(100)-oriented orthorhombic SiSe2 surface in Ibam, orthorhombic, terminated by Se over Si, from the bulk band edges by r²SCAN+rVV10 => conduction band minimum below the vacuum level 3.85 eV
(010)-oriented Hf3TiO8 surface in P-1, triclinic, terminated by 2 O over O, from the bulk band edges by DFT-r2SCAN => conduction band minimum below the vacuum level 4.40 eV
(101)-oriented Ag2CdGeS4 surface in I-42m, tetragonal, terminated by a half-occupied layer of Cd over S, from the bulk band edges by DFT-HSE06 => conduction band minimum below the vacuum level 4.47 eV
(001)-oriented AgMg2GaS4 surface in I-42m, tetragonal, terminated by a half-occupied layer of Mg over 2 S, from the bulk band edges by DFT-r2SCAN => conduction band minimum below the vacuum level 4.70 eV
(110)-oriented Ba3ZrS5 surface in I4/mcm, tetragonal, terminated by a half-occupied layer of Ba2S2 over BaS2, from the bulk band edges by r²SCAN+rVV10 => conduction band minimum below the vacuum level 2.79 eV
Cu2BeSnS4 in I-42m, (001) surface, ending in half a plane of Cu over 2 S, from the bulk band edges by DFT-r2SCAN => conduction band minimum below the vacuum level 4.34 eV
(11-20)-oriented CeTi2O6 surface in P-31m, trigonal, film 5.1 angstroms in thickness by DFT-r2SCAN => conduction band minimum below the vacuum level 5.36 eV
(10-11)-oriented Nb2Ru3Ge2 surface in R3m, rhombohedral, terminated by a half-occupied layer of Ge over Ru, Nb, Ru, Ge and Ru, from the bulk band edges by DFT-HSE06 => conduction band minimum below the vacuum level 3.92 eV
(100)-oriented Ag2AlBO4 surface in I-4, tetragonal, film 9.6 angstroms in thickness by DFT-PBEsol => conduction band minimum below the vacuum level 4.57 eV
GaAlN2 in Cm, (010) surface, 7.9 Å film by DFT-PBEsol => conduction band minimum below the vacuum level 3.57 eV
(01-11)-oriented K2IrF6 surface in P-3m1, trigonal, terminated by 2 F over F, from the bulk band edges by DFT-r2SCAN => conduction band minimum below the vacuum level 5.94 eV
(010)-oriented HNiOCl surface in R3m, rhombohedral, film 6.5 angstroms in thickness by DFT-r2SCAN => conduction band minimum below the vacuum level 4.76 eV
Ba5Ti2N6 in P-1, (001) surface, ending in Ba over Ba and BaN, from the bulk band edges by DFT-HSE06 (remark: The ionisation energy lies outside the usual range, so it may be wrong) => conduction band minimum below the vacuum level -0.89 eV
La2PbI2 in P-3m1, trigonal, two-dimensional crystal, number of layers: 3 by r²SCAN+D3(BJ) => conduction band minimum below the vacuum level 4.06 eV
PtSSe in P-3m1, trigonal, two-dimensional crystal, number of layers: 4 by r²SCAN+D3(BJ) => conduction band minimum below the vacuum level 5.22 eV